Computed values

## distorted perovskite CaHfS3, at 300 K
DFT-r2SCAN results
cubic force at classical thermal amplitudes (% of harmonic): 18
percentage share of four-phonon interactions in the scattering of heat-conducting phonons: 11
tunnelling contribution as a percentage of thermal conductivity: 11

## Au4Ga3Hf4In (P-43m, No. 215)
HSE12 results
hole effective mass (harmonic mean over directions): 0.463 m_e
polycrystalline shear modulus in the Voigt-Reuss-Hill approximation: 64.16 GPa
Young's modulus (Voigt–Reuss–Hill average): 166.0 GPa
maximum phonon frequency at Γ (simulation cell): 194.8 cm-1
excess enthalpy over a mechanical mixture of F-43m HfAuIn and F-43m HfAuGa: 9.698 meV atom⁻¹
Poisson's ratio νH in the Hill approximation: 0.293

## CuFeO3SSr2 (P4/nmm, No. 129), (100) facet, 3.8 Å film
DFT-r2SCAN results
average distance from each atom to its closest neighbor: 2.122 Å
slab thickness d between the centres of the outermost atoms: 4.750 Å
separation of the closest pair of atoms: 1.848 Å

## CoHf2Rh (P4/mmm, No. 123)
DFT-r2SCAN results
EFG Vzz (Hf): 3.01 ×10²¹ V/m²
hafnium electric field gradient (EFG) asymmetry parameter: 0.80
magnitude of the Hf quadrupole coupling constant: 245 MHz
position of the highest-frequency peak in the hafnium NQR spectrum: 49.0 MHz
EFG Vzz (Co): -1.67 ×10²¹ V/m²
cobalt electric field gradient (EFG) asymmetry parameter: 0.00

## BaO3Si (P21/c, No. 14)
r2SCAN shifted to the HSE06 gap results
photon energy at which the direct absorption coefficient reaches 1 μm⁻¹: 6.97 eV
computed excess of the optical onset over the energy gap: 0.48 eV
photon energy at which the direct absorption coefficient reaches 10 μm⁻¹: 7.55 eV
absorption coefficient at 589 nm from direct transitions: 0.00 per μm
maximum theoretical PV efficiency for a 0.5-micrometer-thick absorber (direct absorption only): 0.0 %

## Cs2CuAuBr2Cl4 (I4/mmm)
r2SCAN+rVV10 results
shortest Cu–Br bond length: 2.30 Å
shortest Au–Cl bond length: 2.37 Å
shortest Cs–Br bond length: 3.63 Å

## ordered Ga0.8Al0.2 (P4/mmm, No. 123)
DFT-r2SCAN results
EFG Vzz (Ga): -2.24 ×10²¹ V/m²
gallium electric field gradient (EFG) asymmetry parameter: 0.99
magnitude of the Ga quadrupole coupling constant: 9.24 MHz
position of the highest-frequency peak in the gallium NQR spectrum: 5.33 MHz
EFG Vzz (Al): -0.11 ×10²¹ V/m²
aluminum electric field gradient (EFG) asymmetry parameter: 0.00

## HfTi5C4 (P3m1)
vdW-DF-C09 results
N(E) within ~0.2 eV of EF: 0.317 states/eV per atom

## Pd5Pt4Rh (C2/m, No. 12)
DFT-r2SCAN results
bulk modulus K: 215 GPa

## Y2C3(100)/MgO(100)
r2SCAN+rVV10 results
shortest interatomic distance across the interface: 2.27 Å
dipole potential step across the interface: 0.221 eV

## O10P2Sn5 (P-1, No. 2), at 300 K
DFT-r2SCAN results
intragranular κ_lat along the a axis (grain size 100 nm): 0.60 W/m·K
lattice contribution to the thermal conductivity along b within one grain of size 100 nm: 0.67 W/m·K
grain-interior phonon thermal conductivity parallel to c at 100 nm grain size: 0.60 W/m·K

## C6Mn2N6Ru (P-31m, No. 162), at 300 K
DFT-r2SCAN results
cubic force at classical thermal amplitudes (% of harmonic): 16

## BaPbSe2 (R-3m)
DFT-PBEsol results
Debye temperature (elastic): 199.7 K

## Y5Sc3 (Cmmm)
DFT-r2SCAN results
shortest Y–Sc bond length: 3.40 Å
Y–Y nearest-neighbor distance: 3.48 Å

## IrS2 (Pnma, No. 62), O substitutional on S (O(S)), site 4c at 0.49 0.25 0.72, in the growth that favours it most
r2SCAN with HSE06 band edges results
defect formation energy ΔHD,q (q = +2, EF = EV): 1.35 eV
defect formation energy ΔHD,q (q = +1, EF = EV): 1.09 eV
defect formation energy ΔHD,q (q = 0, EF = EV): 0.91 eV

## B4O11Sc2Sr2 (P-1, No. 2)
DFT-r2SCAN results
max. polar LO freq.: 1491 cm-1